Calculated properties

Q: What does DFT (r2SCAN) give for SrCaB₅O₉Cl·H₂O (space group P1)?
A: The maximum e33 over all directions is 1.02 C/m², the maximum longitudinal piezoelectric coefficient d33* is 9.8 pC/N, the highest piezoelectric d constant for shear deformation is 18.6 pC/N, the absolute hydrostatic piezoelectric constant dh is 6.5 pC/N, the highest longitudinal piezoelectric coefficient g is 111 mV m/N and the maximum thickness-mode electromechanical coupling coefficient k_t² is 10.0 %.

Q: What does DFT (r2SCAN) give for Zn₂Ag₂Sr₃ (space group C2/m)?
A: The ⟨q_Bader⟩(Sr) is 1.31 e, the ⟨q_Bader⟩(Ag) is -1.23 e and the ⟨q_Bader⟩(Zn) is -0.73 e.

Q: What does rev-vdW-DF2 give for Ba2CuO2Cl2 (space group I4/mmm)?
A: The density of states N(E) averaged over approximately EF ± 0.2 eV is 0.131 states/eV per atom.

Task: estimate the HISS result for cesium tetrafluoromanganate(II) (space group I4/mmm) (remark: not the ground state).
Answer: average electron effective mass 0.44 m_0